Computed values

Task: estimate the r2SCAN+rVV10 result for WSTe [P2/m].
Answer: enthalpy of formation -0.29 eV per atom

Task: estimate the r²SCAN result for a statistically disordered mixed crystal of SrCu0.267Ag0.733SF [P4/nmm] (remark: The cell didn't keep the structure that is given, since its atoms moved up to 1.4 Å from their sites, so its values are those of a distorted form).
Answer: enthalpy of formation -2.28 eV per atom

Task: estimate the r²SCAN result for La3WO6(BO3) [P63].
Answer: enthalpy of formation -3.32 eV per atom

Q: What does r2SCAN+rVV10 give for K4Tb3TmSe8 [R-3m]?
A: The enthalpy of formation is -2.06 eV per atom.

Q: What does r²SCAN give for Lu7HfW11SbO48 [P1]?
A: The enthalpy of formation is -2.77 eV per atom.

Task: estimate the r2SCAN+rVV10 result for AlGeSi3Te [R-3m].
Answer: enthalpy of formation -0.15 eV per atom

Task: estimate the revPBE+D3 result for spinel CdCr2S4 [Fd-3m] (remark: D3 may have made this false).
Answer: enthalpy of formation -0.88 eV per atom

Task: estimate the r²SCAN result for CaMgAl [P-62m].
Answer: enthalpy of formation -0.18 eV per atom